First-principles data

According to r2SCAN+rVV10 with HSE06 band edges, Aem2 Bi2TeO5(100) on P-4m2 Ga2AsP(112) [zincblende (110)], fit 2 has a VBM of Bi2TeO5 relative to Ga2AsP of -1.90 eV and a CBM of Bi2TeO5 relative to Ga2AsP of -0.569 eV.
According to r2SCAN+rVV10, Rb2Pa2PuTe6 (C2/m) has a density of states at the Fermi energy of 0.52 per eV per atom.
According to DFT-r2SCAN, triclinic CaH4As2O8 (P-1, no. 2) has a hole eff. mass (6° from [1−10]) of 7.7 m₀, a hole eff. mass (26° from [110]) of 16 m₀ and a hole effective mass at 8 degrees from the crystallographic c direction of 20 m₀.
According to r2SCAN+rVV10, Cs3RbAg2Sb2 (Pm) has an E_f of -0.49 eV atom⁻¹.